Calculated properties

We ran PET-OMat-S (machine-learned potential) on IrRu5NbTa (Pmm2, No. 25) and found that its cell volume (Z = 1) is 118.9 Å³.
When CuNiYMg (F-43m, No. 216) is calculated with DFT-PBEsol, the cell volume (16 atoms) is 271.7 Å³.
We ran SevenNet-0 (machine-learned potential) on PbTi5Si2 (I4/mcm, No. 140) and found that its unit-cell volume (Z = 4) is 548.8 Å³ and its volume per atom is 17.15 Å³.
We ran DFT-r2SCAN on MgThGe (Pnma, No. 62) and found that its volume of the conventional unit cell (Z = 4) is 285.1 Å³.